First-principles data

At the r²SCAN level, Y8Cu7MgO20 (P1) shows a formation energy from the elements of -2.58 eV atom⁻¹.